Calculations on YAgSeS (R-3m) with r²SCAN yield a Bader partial charge averaged over Ag sites of 0.32 e, a Bader partial charge averaged over Y sites of 2.02 e, a Bader partial charge averaged over Se sites of -1.02 e and a Bader partial charge averaged over S sites of -1.32 e.

With r²SCAN, we obtain for Sc2HfCo5B2 (P4/mbm) a Bader partial charge averaged over Sc sites of 1.58 e, a Bader partial charge averaged over Hf sites of 1.32 e, a Bader partial charge averaged over Co sites of -0.66 e and a Bader partial charge averaged over B sites of -0.58 e.

With r²SCAN, we obtain for Hf<sub>3</sub>ZrN<sub>3</sub> (hafnium zirconium nitride) (I-43m) a Bader partial charge averaged over Hf sites of 1.65 e, a Bader partial charge averaged over Zr sites of 1.10 e and a Bader partial charge averaged over N sites of -2.01 e.

Calculations on Sc<sub>2</sub>RhGa<sub>3</sub> intermetallic (Fmmm) with r²SCAN yield a Bader partial charge averaged over Sc sites of 1.54 e, a Bader partial charge averaged over Rh sites of -1.42 e and a Bader partial charge averaged over Ga sites of -0.55 e.

With r2SCAN+rVV10, we obtain for TlHg2AlCl4 (P1) a Bader partial charge averaged over Tl sites of 0.72 e, a Bader partial charge averaged over Hg sites of 0.05 e, a Bader partial charge averaged over Al sites of 2.46 e and a Bader partial charge averaged over Cl sites of -0.82 e.

Calculations on Ca<sub>2</sub>PtGe<sub>2</sub> (calcium platinum germanide) (P4/mbm) with r²SCAN yield a Bader partial charge averaged over Ca sites of 1.34 e, a Bader partial charge averaged over Pt sites of -1.18 e and a Bader partial charge averaged over Ge sites of -0.75 e.

With r²SCAN, we obtain for Y<sub>2</sub>PS (R-3m) a Bader partial charge averaged over Y sites of 1.81 e, a Bader partial charge averaged over P sites of -2.02 e and a Bader partial charge averaged over S sites of -1.59 e.

With r²SCAN, we obtain for ZnCa<sub>2</sub>PN (P2<sub>1</sub>/m) a Bader partial charge averaged over Ca sites of 1.45 e, a Bader partial charge averaged over Zn sites of 0.48 e, a Bader partial charge averaged over P sites of -1.54 e and a Bader partial charge averaged over N sites of -1.84 e.

Calculations on YSc<sub>4</sub>Se<sub>6</sub> (yttrium scandium selenide) (Cmcm) with r²SCAN yield a Bader partial charge averaged over Y sites of 1.95 e, a Bader partial charge averaged over Sc sites of 1.64 e and a Bader partial charge averaged over Se sites of -1.42 e.

With r2SCAN+rVV10, we obtain for Sr2Sn2Bi (Cmmm) a Bader partial charge averaged over Sr sites of 1.36 e, a Bader partial charge averaged over Sn sites of -0.83 e and a Bader partial charge averaged over Bi sites of -1.07 e.

With r²SCAN, we obtain for NbNi<sub>3</sub>Au<sub>2</sub> intermetallic (Cmmm) a Bader partial charge averaged over Nb sites of 1.39 e, a Bader partial charge averaged over Ni sites of -0.04 e and a Bader partial charge averaged over Au sites of -0.63 e.

Calculations on ScAg<sub>2</sub>Zn<sub>6</sub> intermetallic (Immm) with r²SCAN yield a Bader partial charge averaged over Sc sites of 1.48 e, a Bader partial charge averaged over Ag sites of -0.25 e and a Bader partial charge averaged over Zn sites of -0.16 e.

With r²SCAN, we obtain for Ba<sub>7</sub>PdB<sub>6</sub>O<sub>18</sub> (R-3) a Bader partial charge averaged over Ba sites of 1.63 e, a Bader partial charge averaged over Pd sites of 1.49 e, a Bader partial charge averaged over B sites of 2.39 e and a Bader partial charge averaged over O sites of -1.51 e.

Calculations on Sc<sub>5</sub>MgIn<sub>2</sub> intermetallic (Amm2) with r²SCAN yield a Bader partial charge averaged over Sc sites of 0.82 e, a Bader partial charge averaged over Mg sites of 1.11 e and a Bader partial charge averaged over In sites of -2.61 e.

Calculations on C<sub>6</sub>H<sub>6</sub>KLiO<sub>7</sub> (P-1) with r2SCAN+rVV10 yield a Bader partial charge averaged over K sites of 0.89 e, a Bader partial charge averaged over Li sites of 0.90 e, a Bader partial charge averaged over H sites of 0.25 e, a Bader partial charge averaged over C sites of 0.95 e and a Bader partial charge averaged over O sites of -1.29 e.

Calculations on Zr2CrAl3 (P63/mmc) with r²SCAN yield a Bader partial charge averaged over Zr sites of 1.05 e, a Bader partial charge averaged over Cr sites of -0.68 e and a Bader partial charge averaged over Al sites of -0.47 e.

Calculations on Sc<sub>2</sub>PdZn<sub>5</sub> intermetallic (Cmcm) with r²SCAN yield a Bader partial charge averaged over Sc sites of 1.58 e, a Bader partial charge averaged over Pd sites of -1.39 e and a Bader partial charge averaged over Zn sites of -0.35 e.

With r²SCAN, we obtain for ScYAsSe (R3m) a Bader partial charge averaged over Y sites of 1.68 e, a Bader partial charge averaged over Sc sites of 1.66 e, a Bader partial charge averaged over As sites of -1.90 e and a Bader partial charge averaged over Se sites of -1.44 e.

Calculations on MgP<sub>2</sub>O<sub>6</sub> (C2/c) with r²SCAN yield a Bader partial charge averaged over Mg sites of 1.79 e, a Bader partial charge averaged over P sites of 3.89 e and a Bader partial charge averaged over O sites of -1.60 e.

Calculations on Hg<sub>2</sub>VO<sub>7</sub>P (Cm) with r²SCAN yield a Bader partial charge averaged over Hg sites of 1.26 e, a Bader partial charge averaged over V sites of 2.28 e, a Bader partial charge averaged over P sites of 3.87 e and a Bader partial charge averaged over O sites of -1.24 e.

Calculations on CsSb<sub>2</sub> (cesium antimonide) (C2/m) with r2SCAN+rVV10 yield a Bader partial charge averaged over Cs sites of 0.71 e and a Bader partial charge averaged over Sb sites of -0.35 e.

Calculations on Ni<sub>2</sub>Ce<sub>3</sub>B<sub>2</sub>N<sub>3</sub> (I4/mmm) with r²SCAN yield a Bader partial charge averaged over Ce sites of 1.75 e, a Bader partial charge averaged over Ni sites of -0.16 e, a Bader partial charge averaged over B sites of 0.42 e and a Bader partial charge averaged over N sites of -1.91 e.

Calculations on SrZr<sub>3</sub>N<sub>4</sub> (strontium zirconium nitride) (R-3m) with r²SCAN yield a Bader partial charge averaged over Sr sites of 1.34 e, a Bader partial charge averaged over Zr sites of 2.11 e and a Bader partial charge averaged over N sites of -1.92 e.

Calculations on C<sub>18</sub>H<sub>15</sub>NO<sub>5</sub> (Cc) with r2SCAN+rVV10 yield a Bader partial charge averaged over C sites of 0.32 e, a Bader partial charge averaged over H sites of 0.09 e, a Bader partial charge averaged over O sites of -1.18 e and a Bader partial charge averaged over N sites of -1.21 e.